Computed values

Nitrogen-site oxygen in monoclinic calcium thiocyanate (C2/c) was studied in HSE06, where its (1+/1-) charge transition level above the VBM equals 2.23 eV, its (1+/1-) charge transition level below the CBM equals 2.37 eV, its (1-/2-) charge transition level above the VBM equals 4.09 eV and its (1-/2-) charge transition level below the CBM equals 0.51 eV.
Within HSE06, yttrium-site magnesium in triclinic W2CuYO8 (P-1) (remark: further charges may be stable) is found to have a (0/1-) charge transition level above the VBM of 0.38 eV and a (0/1-) charge transition level below the CBM of 1.98 eV.
Within DD-RSH-CAM, an oxygen vacancy in monoclinic Al14Mg3O24 (Cm) (crystallographic site 2a located at 0.27, 0, 0.63) (remark: further charges may be stable) is found to have a (2+/1+) charge transition level above the VBM of 4.51 eV, a (2+/1+) charge transition level below the CBM of 4.07 eV, a (1+/0) charge transition level above the VBM of 5.26 eV and a (1+/0) charge transition level below the CBM of 3.32 eV.
Within r²SCAN, I on O's site in amorphous Al2O3 (mean over sites) (remark: the same calculation in HSE06 failed its lab check; a learned potential made the glass) is found to have a (1+/0) charge transition level above the VBM of 4.20 eV, a (0/1-) charge transition level above the VBM of 3.56 eV and a (1+/1-) charge transition level above the VBM of 3.88 eV.
Copper-site magnesium in monoclinic ordered CuGaTe1.5S0.5 (C2) was studied in r2SCAN+rVV10 with HSE06 band edges, where its (1+/0) charge transition level above the VBM equals 1.47 eV and its (1+/0) charge transition level below the CBM equals 0.01 eV.
Within r2SCAN with HSE06 band edges, an oxygen self-interstitial in monoclinic lanthanum orthoantimonate (P2_1/c) is found to have a (2+/1+) charge transition level above the VBM of 0.73 eV, a (2+/1+) charge transition level below the CBM of 4.23 eV, a (1+/0) charge transition level above the VBM of 1.19 eV, a (1+/0) charge transition level below the CBM of 3.77 eV, a (0/2-) charge transition level above the VBM of 2.78 eV and a (0/2-) charge transition level below the CBM of 2.18 eV.
Within r²SCAN, an oxygen–scandium divacancy (V(O)–V(Sc)) in cubic scandium sesquioxide (Ia-3) is found to have a (1-/2-) charge transition level above the VBM of 3.83 eV and a (2-/3-) charge transition level above the VBM of 4.62 eV.
Within r2SCAN with HSE06 band edges, As on Ga's site in wurtzite GaAs (P63mc) (remark: further charges may be stable) is found to have a (2+/1+) charge transition level above the VBM of 0.19 eV, a (2+/1+) charge transition level below the CBM of 1.15 eV, a (1+/0) charge transition level above the VBM of 0.60 eV and a (1+/0) charge transition level below the CBM of 0.75 eV.